Computed values

With r2SCAN meta-GGA, we obtain for Eu$_{2}$Mn$_{5}$Al$_{12}$ (R-3m, no. 166) an Al 3p electron count per atom (filled states) of 2.3 and an Al 3p-band center vs. E$_{F}$ (occupied states) of -3.65 eV.

Calculations on a fluorine atom occupying an oxygen lattice site in Ba$_{2}$Si$_{3}$O$_{8}$ (P2$_{1}$/c, no. 14) (4e site at (0.23, 0.23, 0.48), most favorable growth conditions for the defect) with r2SCAN with HSE06 band edges yield a formation energy at the VBM for charge state +1 of -3.19 eV, a formation energy at the VBM for charge state 0 of 2.27 eV and a formation energy at the VBM for charge state -1 of 6.75 eV.

Calculations on MgSn$_{2}$Sb$_{2}$ (Cmc2$_{1}$, no. 36) with GGA-PBEsol yield an average volume per atom of 27 Å^3/atom.

With r2SCAN meta-GGA, we obtain for LiScPtIn (F-43m, no. 216) a bare plasma frequency ω$_{pl}$ of 4.33 eV, a Fermi velocity v$_{F}$ (rms) of 4.37 ×10⁵ m/s and a bulk resistivity × electron mean free path of 12.0 ×10⁻¹⁶ Ω m².

With r2SCAN+U, we obtain for Zn$_{2}$FeTeO$_{6}$ (P1, no. 1) a Néel temperature of 7.9 K, a mean-field ordering temperature of 12 K, a Weiss temperature θ$_{W}$ of -11 K, a magnon band width of 1.8 meV, a spin-wave velocity along the fastest direction of 1.0 km s⁻¹ and a lowest magnon propagation speed of 0.30 km s⁻¹.

With r2SCAN + spin-orbit coupling, we obtain for valence-band holes in Li$_{3}$AuS$_{2}$ (Ibam, no. 72) a Seebeck coefficient (1e+18 cm⁻³ doping, 600 K) of 598 μV K⁻¹, a Seebeck coefficient (1e+19 cm⁻³ doping, 600 K) of 402 μV K⁻¹, a Seebeck coefficient (1e+20 cm⁻³ doping, 600 K) of 223 μV K⁻¹ and a Seebeck coefficient (1e+21 cm⁻³ doping, 600 K) of 81 μV K⁻¹.

Calculations on defect antifluorite Li$_{6}$CoO$_{4}$ with r2SCAN+U yield an electric field gradient V$_{zz}$ at Co of 3.80 ×10²¹ V/m², a Co quadrupolar asymmetry parameter η$_{Q}$ of 0.00, an absolute value of the nuclear quadrupole coupling constant of cobalt of 38.6 MHz, a highest ν$_{NQR}$(Co) of 8.28 MHz, an electric field gradient V$_{zz}$ at O of 2.63 ×10²¹ V/m² and an O quadrupolar asymmetry parameter η$_{Q}$ of 0.15.

Calculations on ordered Cu$_{4}$Se$_{0.5}$S$_{2.5}$ (F-43m, no. 216) with r2SCAN meta-GGA yield a bare plasma frequency ω$_{pl}$ of 2.22 eV, a Fermi velocity v$_{F}$ (rms) of 3.54 ×10⁵ m/s and a bulk resistivity × electron mean free path of 36.8 ×10⁻¹⁶ Ω m².

Calculations on Hf$_{2}$V$_{3}$Ni (R-3m, no. 166) with r2SCAN meta-GGA yield a ħω_p (intraband, unscreened) of 3.26 eV, a minimum Drude plasma frequency over polarization directions of 2.78 eV, a lowest plasmon energy ħω_pl of 19.70 eV, a −ε$_{1}$/ε$_{2}$ at 633 nm of 0.31, a solar absorptance at zero transmittance of 36 % and a light transmittance τ$_{v}$ of a 10 nm layer of 21 %.

Calculations on Zr5Sn3Se (P63/mcm) with r2SCAN meta-GGA yield an rms atomic displacement of zirconium per Cartesian direction at 0 K of 0.037 Å, an rms atomic displacement of tin per Cartesian direction at 0 K of 0.035 Å and an rms atomic displacement of selenium per Cartesian direction at 0 K of 0.038 Å.

With r2SCAN+U, we obtain for CsBe$_{2}$PuF$_{8}$ (C2, no. 5) a ΔE$_{hull}$ of 55 meV/atom and a volumetric mass density of 4.77 g cm⁻³.

With GGA-PBEsol, we obtain for Ga$_{2}$SeTe$_{2}$ (Imm2, no. 44) (at 2 gigapascals) a softest optical mode frequency at q = 0 (negative if unstable) of 45.23 cm-1, an average lattice thermal conductivity at 300 K of 3.240 W/(m·K) and an isotropic average of the lattice thermal conductivity tensor at 300 K in the absence of isotopic disorder of 3.298 W/(m·K).

Calculations on T2-phase Nb$_{5}$GeB$_{2}$ with r2SCAN meta-GGA yield a C11 of 439 GPa, a C12 of 111 GPa, a C13 of 130 GPa, a C33 of 377 GPa, a C44 of 160 GPa and a C66 of 137 GPa.

Calculations on Sn$_{2}$P$_{2}$Se$_{6}$ (P2$_{1}$/c, no. 14) with vdW-DF2 (remark: it relaxed far from the starting structure) yield a heat of formation of -0.2 eV/atom.

Calculations on zirconium hafnium strontium oxide glass (Hf/(Zr+Hf+Sr) = 0.31, Sr/(Zr+Hf+Sr) = 0.12) with r2SCAN with HSE06's shift (remark: a learned potential made the glass) yield a theoretical Tauc-plot optical bandgap of 5.259 eV and a n (λ = 633 nm) of 2.079.

With HSE06 hybrid DFT, we obtain for PtAlGe (F-43m) (remark: doubtful) a density of states within about 0.4 eV of the Fermi energy of 0.355 states/eV per atom.

Calculations on TlSr$_{2}$SbO$_{6}$ (P2$_{1}$/c, no. 14) with r2SCAN meta-GGA yield an electric field gradient V$_{zz}$ at Tl of -3.55 ×10²¹ V/m², a Tl quadrupolar asymmetry parameter η$_{Q}$ of 0.81, an electric field gradient V$_{zz}$ at Sr of -5.16 ×10²¹ V/m², a Sr quadrupolar asymmetry parameter η$_{Q}$ of 0.28, an absolute value of the nuclear quadrupole coupling constant of strontium of 38.1 MHz and a highest ν$_{NQR}$(Sr) of 6.31 MHz.

With r2SCAN + spin-orbit coupling, we obtain for Lu2MgGe2 (P4/mbm) (remark: The undoped crystal's own electrons and holes change the coefficient by 10 μV/K or more up to 10²¹ per cm³ at 300 K, up to 10²¹ at 600 K and up to 10²¹ at 900 K, and the second set's often at heavier doping and lower temperature too. Those values hang on the overlap, and on giving electrons and holes the same relaxation time. r2SCAN can close a real gap. HSE06 gives these bands no gap) an intrinsic a-axis thermopower at 300 K of 6 μV K⁻¹, an intrinsic a-axis thermopower at 600 K of 12 μV K⁻¹, an intrinsic a-axis thermopower at 900 K of 18 μV K⁻¹, a Seebeck coefficient along c at zero doping and T = 300 K of -1 μV K⁻¹, a Seebeck coefficient along c at zero doping and T = 600 K of -3 μV K⁻¹ and a Seebeck coefficient along c at zero doping and T = 900 K of -5 μV K⁻¹.

With HSE06 hybrid DFT, we obtain for C$_{18}$H$_{14}$BrN$_{3}$O$_{2}$S (P-1, no. 2) a theoretical minimum direct energy gap of 3.16 eV and a theoretical band gap including spin-orbit coupling of 3.14 eV.

Calculations on C$_{2}$H$_{9}$N$_{4}$O$_{4}$P (Cc, no. 9) with HSE06+D3 yield a theoretical energy band gap of 6.6 eV.

With r2SCAN+rVV10 with HSE06 band edges, we obtain for the cubic Ar(111)/trigonal SrMg$_{2}$Sb$_{2}$(0001) heterointerface a barrier height for holes going from the film to the substrate of -7.16 eV and a barrier height for electrons going from the substrate to the film of 1.95 eV.

With r2SCAN meta-GGA, we obtain for Sr$_{9}$In$_{3}$O$_{2}$ (P-3m1, no. 164) an interstitial electron count per f.u. of 0.51.

Calculations on NdPd2As2 (I4/mmm, tetragonal) with r2SCAN meta-GGA yield a Nd 5d partial density of states at the Fermi level per eV per Nd atom of 0.35, a Pd 4d partial density of states at the Fermi level per eV per Pd atom of 0.21, an As 4s partial density of states at the Fermi level per eV per As atom of 0.035 and an As 4p partial density of states at the Fermi level per eV per As atom of 0.24.

Calculations on Cl substituting for Se (site 4 of 5) in Sn4Ge4S3Se5 (Pm) (1 in 10) with HSE06 hybrid DFT yield a theoretical widest gap in the density of states around E$_{F}$ of 1.112 eV and a theoretical ε(lowest unoccupied) − ε(highest occupied) of 0.000 eV.

Calculations on CsEuAsS3 (P21/c, monoclinic) with r2SCAN+rVV10 yield an occupied As 4s band center relative to the valence band maximum of -12.38 eV, an As 4p electron count per atom (filled states) of 2.8, a S 3p electron count per atom (filled states) of 4.7 and an occupied S 3p band center relative to the valence band maximum of -3.98 eV.

With PET-OMat-S (machine-learned potential), we obtain for ScLa$_{2}$Ga$_{3}$ (P4/mmm, no. 123) a softest optical mode frequency at q = 0 (negative if unstable) of 65.05 cm-1.

Calculations on C$_{20}$H$_{30}$N$_{10}$P$_{2}$PtS$_{2}$ (P-1, no. 2) with r2SCAN+rVV10 yield a C44 of 5.5 GPa, a C55 of 4.9 GPa, a C66 of 11.6 GPa, a C14 of -1.9 GPa, a C15 of 1.3 GPa and a C16 of -0.1 GPa.

With GGA-PBEsol, we obtain for Mg$_{2}$ZnN$_{2}$ (I4/mmm, no. 139) a theoretical energy band gap of 1.4 eV.

Calculations on La vacancy in La2YRhO6 (P21/c) with r2SCAN with HSE06 band edges (remark: further charges may be stable) yield a transition level ε(3-/2-) measured from the VBM of 1.26 eV and a transition level ε(3-/2-) measured down from the CBM of 2.37 eV.

With r2SCAN meta-GGA, we obtain for V$_{2}$MnSi$_{6}$ (C222, no. 21) a bulk modulus B$_{0}$ of 182 GPa.

Calculations on Ti$_{3}$B$_{4}$ (Immm, no. 71) with r2SCAN meta-GGA yield a ΔV$_{ZP}$/V$_{static}$ of 0.83 % of volume, a 300 K volume of 9.78 Å^3/atom, a mass density at 300 K of 4.53 g cm⁻³, a B$_{static}$ of 231 GPa, a 0 K bulk modulus of 225 GPa and a 300 K bulk modulus of 223 GPa. In the lab, it shows a density of 4.56 g/cm³ (orthorhombic, theoretical (X-ray) density).

With r2SCAN meta-GGA, we obtain for ZnSiAs$_{2}$ (P-42c, no. 112) an energy relative to competing phases of 24 meV/atom.